First-principles data

- orthorhombic As4 Mn3 Rb2 Sn1 (C222): r2SCAN+rVV10 (remark: the magnetic order is undecided) site magnetic moment (max.) 4.10 Bohr magnetons, magnetic polarization J 0.23 T, ferromagnetic stabilization energy relative to the lowest competing magnetic order -323 meV per magnetic atom
- Al1 N1, (0001)-plane biaxial strain: -1.5%: GGA-PBEsol lattice constant a 3.067 Å, c 5.027 Å, density ρ 3.324 g/cm3, average nearest-neighbour interatomic distance 1.875 Å, minimum first-shell distance around Al 1.875 Å, distance from aluminum to the furthest atom in its first coordination sphere 1.898 Å; vs observed: unstrained Al1 N1 (P63mc): density = 3.255 g/cm³ (ceramic, 98-99.8% purity); unstrained Al1 N1 (wurtzite, P63mc): a = 3.111, c = 4.979 Å
- monoclinic Ir1 Ni6 Pd1 Si8 (Pm): GFN1-xTB (tight binding) (remark: doubtful: it relaxed to a cell whose proportions differ from the given one's by over 8%) volume per atom 14.3 Å^3/atom
- trigonal C2 Hf2 N1 Ta1 (P-3m1): SevenNet-l3i5 (machine-learned potential) bulk elastic modulus 268 GPa